Calculated properties

PBE+U run on Mg2MnNb2O8 [C2/c, #15] finished: unit cell volume (Z = 4) = 616.2 Å³